Au3Ba3C16 (Pmm2)
functional: r²SCAN+rVV10
conventional cell volume: 321.4 Å³
number of formula units Z: 1
volume per atom: 14.61 Å³